CsNaPdBi2 (Cmcm); r2SCAN+rVV10; unit cell volume 660.2 Å³; number of formula units Z 4; volume per atom 33.01 Å³
CsAlS<sub>2</sub> (C2/c, No. 15); LDA; volume of the unit cell 448.9 Å³; number of atoms in the cell 16; volume per atom 28.06 Å³
Si<sub>7</sub>O<sub>2</sub>N<sub>7</sub>H<sub>3</sub> (P1, No. 1); GGA-PBEsol; volume of the unit cell 244.5 Å³; number of atoms in the cell 19
Zr<sub>4</sub>PdNi (I422, No. 97); HSE12; cell volume (Z = 2) 230.5 Å³; volume per atom 19.20 Å³
zinc-blende BeS (F-43m, No. 216); optB86b-vdW; unit-cell volume (8 atoms) 114.9 Å³
Na<sub>2</sub>SrSbH (P4/mmm, No. 123); vdW-DF2; cell volume V 125.4 Å³; number of formula units Z 1
TbRhH3 (Cmcm); r²SCAN; volume of the conventional unit cell (20 atoms) 201.8 Å³
BaSrZr<sub>2</sub>O<sub>6</sub> (I-42m, No. 121); MACE-MPA-0+D3(BJ) (machine-learned potential); conventional cell volume (20 atoms) 292.9 Å³
AuCu3-type YPt<sub>3</sub>; r²SCAN; volume of the conventional unit cell 68.76 Å³; number of formula units Z 1
TiMo<sub>5</sub>AlAg (Pmm2, No. 25); PET-MAD-S 1.6 (machine-learned potential); unit cell volume 123.8 Å³; number of formula units Z 1
BaIn2Sn2 (I4/mmm); r²SCAN; volume of the unit cell (Z = 2) 320.4 Å³; volume per atom 32.04 Å³
InGa2P3 (C2221); GFN1-xTB (tight binding); cell volume V (24 atoms) 561.3 Å³